Sc5Te4Se4 in P2/m | r²SCAN+rVV10 | unit cell volume 356.2 Å³ | number of atoms in the cell 13 | volume per atom 27.40 Å³
La5IrGa2 in Pbam | DFT-r2SCAN | unit cell volume 477.2 Å³ | number of atoms in the cell 16
ZrSnS3Se in Cm | rev-vdW-DF2 | unit cell volume (Z = 2) 288.0 Å³
AgCu2In5 in Cm | DFT-HSE06 | unit cell volume (Z = 2) 334.3 Å³
magnesium ditantalate in P42/mnm | DFT-PBEsol | unit cell volume (Z = 2) 205.3 Å³ | volume per atom 11.40 Å³
Sn3GeO8 in P2 | DFT-PBE | unit cell volume 143.2 Å³ | number of formula units Z 1
W2MoSi4Ge2 in C2 | DFT-PBEsol | unit cell volume (Z = 2) 248.7 Å³
MgSnGe2O6 in C2/c | SevenNet-l3i5 (machine-learned potential) | unit cell volume 595.1 Å³ | number of formula units Z 4